Calculated properties

Q: What does DFT-r2SCAN give for F6 Mg1 Th1 (space group Fm-3m)?
A: The cell volume V (32 atoms) is 600.6 Å³ and the volume per atom is 18.77 Å³.

Task: estimate the DFT-r2SCAN result for RbPdF3 (space group Pm-3m).
Answer: cell volume V (Z = 1) 79.45 Å³ and volume per atom 15.89 Å³

Q: What does r2SCAN+rVV10 give for Ba3BiAlO3 (space group P21/m)?
A: The cell volume V (Z = 2) is 408.3 Å³ and the volume per atom is 25.52 Å³.

Task: estimate the DFT (LDA) result for Ba1 Cd1 Mg1 Pd1 (space group R3m).
Answer: cell volume V (hexagonal axes, 12 atoms) 315.5 Å³ and volume per atom 26.29 Å³

Task: estimate the rVV10 result for Br1 Cl3 Mo1 (space group Immm).
Answer: cell volume V 487.7 Å³ and number of formula units Z 4

Task: estimate the DFT-r2SCAN result for MgY2 (space group P4/mmm).
Answer: cell volume V (6 atoms) 178.7 Å³ and volume per atom 29.78 Å³

Task: estimate the PET-OMat-S (machine-learned potential) result for Mo3 Nb2 (space group Fmmm).
Answer: cell volume V (Z = 4) 334.1 Å³

Q: What does DFT-PBEsol give for Co4 Ni1 Pd2 Pt3 (space group P4/mmm)?
A: The cell volume V (10 atoms) is 128.5 Å³.

Q: What does DFT-r2SCAN give for N3 Ti1 Zr2 (space group Immm)?
A: The cell volume V (Z = 2) is 135.4 Å³ and the volume per atom is 11.28 Å³.

Task: estimate the DFT-r2SCAN result for Ge1 Mg5 Ni2 (space group I4/mcm).
Answer: cell volume V 566.1 Å³ and number of formula units Z 4

Task: estimate the DFT (LDA) result for Ca1 F12 Sb2 (space group P-1).
Answer: cell volume V (Z = 1) 198.7 Å³

Task: estimate the PET-OMAD-S (machine-learned potential) result for As2 In5 P2 Sb1 (space group Cm).
Answer: cell volume V 563.1 Å³ and number of formula units Z 2

Q: What does r2SCAN+D3(BJ) give for Al3 Se2 Te1 (space group C2/m)?
A: The cell volume V (24 atoms) is 659.2 Å³ and the volume per atom is 27.47 Å³.

Q: What does DFT-HSE06 give for Cs2 Sn1 Te4 Zn2 (space group C2/m)?
A: The cell volume V is 659.5 Å³ and the number of atoms in the cell is 18.

Task: estimate the DFT-r2SCAN result for As2 Na1 O7 Pu1 (space group P1).
Answer: cell volume V (11 atoms) 170.1 Å³

Q: What does DFT-PBE give for Cu1 Ga2 (space group P4/mmm)?
A: The cell volume V (Z = 1) is 51.48 Å³.

Task: estimate the revPBE+D3(BJ) result for 4H-ZnS.
Answer: cell volume V (Z = 4) 152.9 Å³

Task: estimate the DFT-HSE06 result for Be1 Cd4 Te6 Zn1 (space group Cm).
Answer: cell volume V (Z = 2) 759.1 Å³ and volume per atom 31.63 Å³

Task: estimate the PET-OMat-S (machine-learned potential) result for Ag1 Cs1 Mg1 Te2 (space group I-4m2).
Answer: cell volume V (10 atoms) 347.4 Å³

Task: estimate the DFT (LDA) result for Ir4ZnGa3 (space group P4/mmm).
Answer: cell volume V (8 atoms) 107.1 Å³ and volume per atom 13.38 Å³

Task: estimate the r2SCAN+D3(BJ) result for Cu1 F1 Se1 Sr1 (space group P4/nmm).
Answer: cell volume V (Z = 2) 142.6 Å³ and volume per atom 17.83 Å³

Q: What does DFT-r2SCAN give for Ca1 Ge1 P1 Ru2 (space group Fmm2)?
A: The cell volume V (20 atoms) is 338.9 Å³.

Q: What does DFT-PBE give for PdCd (space group P-6m2)?
A: The cell volume V (2 atoms) is 35.73 Å³ and the volume per atom is 17.87 Å³.

Q: What does PET-OMat-S (machine-learned potential) give for C1 Ge3 (space group P-4m2)?
A: The cell volume V (4 atoms) is 69.68 Å³.

Q: What does DFT (LDA) give for MgCdZnS3 (space group P63mc)?
A: The cell volume V is 258.2 Å³ and the number of atoms in the cell is 12.

Q: What does DFT-r2SCAN give for Ir1 La2 Mn1 N4 (space group P4/mmm)?
A: The cell volume V is 110.7 Å³, the number of formula units Z is 1 and the volume per atom is 13.84 Å³.

Q: What does rev-vdW-DF2 give for Mo1 S4 Sn1 (space group P2/m)?
A: The cell volume V (Z = 1) is 123.8 Å³.

Task: estimate the SevenNet-0 (machine-learned potential) result for Be1 O4 W1 (space group F-43m).
Answer: cell volume V (24 atoms) 497.0 Å³ and volume per atom 20.71 Å³

Q: What does DFT-PBEsol give for Bi6 Se5 (space group C2/m)?
A: The cell volume V (22 atoms) is 613.8 Å³ and the volume per atom is 27.90 Å³.

Q: What does DFT-PBE give for C3 Hf2 V1 (space group P2/m)?
A: The cell volume V is 137.0 Å³ and the number of atoms in the cell is 12.

Task: estimate the DFT-PBEsol result for polar orthorhombic ZrO2.
Answer: cell volume V 133.7 Å³ and number of formula units Z 4

Q: What does r2SCAN+rVV10 give for Fr1 I2 Li1 (space group P4/nmm)?
A: The cell volume V is 332.0 Å³, the number of formula units Z is 2 and the volume per atom is 41.50 Å³.